Simulation summary

| compound | space group | theory | remark | result |
|---|---|---|---|---|
| AlB2-type B2Mn | - | HSE | not the ground state; doubtful: it relaxed to a cell whose proportions differ from the given one's by over 8% | unit cell volume (Z = 1) 26.83 Å³ |
| AgO | C2/m, #12 | vdW-DF-C09 | - | unit cell volume (Z = 4) 101.8 Å³ |